Calculated properties

Within r2SCAN meta-GGA, RuSi3O8 [Immm] is found to have a cell volume of 204.6 Å³, a number of atoms in the cell of 24 and a volume per atom of 8.527 Å³. Within r2SCAN+rVV10, Hg₂SeCl₂ [I4̄m2] is found to have a cell volume (Z = 2) of 275.7 Å³. Within BLYP, NiO [I4/m] is found to have a cell volume (Z = 8) of 182.5 Å³ and a volume per atom of 11.40 Å³. InAlO3 [P63/mmc] was studied in r2SCAN meta-GGA, where its cell volume equals 108.7 Å³ and its number of formula units Z equals 2. LiY₄Al₃ [I4/mmm] was studied in r2SCAN meta-GGA, where its cell volume equals 381.8 Å³ and its number of formula units Z equals 2. OsOCl₂ [Immm] was studied in rev-vdW-DF2, where its cell volume (8 atoms) equals 147.3 Å³ and its volume per atom equals 18.41 Å³. Within r2SCAN meta-GGA, Co₃Ni₄ [I4/mmm] is found to have a cell volume of 148.3 Å³, a number of formula units Z of 2 and a volume per atom of 10.59 Å³. GaSi₃N₅ [P6̄] was studied in r2SCAN meta-GGA, where its cell volume (27 atoms) equals 296.5 Å³. Hf₃WC₄ [Pm3̄m] was studied in GAM, where its cell volume (Z = 1) equals 93.00 Å³. Within r2SCAN+U, K2FeGeSi2O9 [P-1] is found to have a cell volume of 390.6 Å³ and a number of atoms in the cell of 30. strontianite (SrCO3) [Pnma] was studied in HSE06+D3, where its cell volume equals 253.4 Å³ and its number of atoms in the cell equals 20. Within r2SCAN meta-GGA, KCaCO₃F [P6̄m2] is found to have a cell volume (Z = 1) of 100.1 Å³.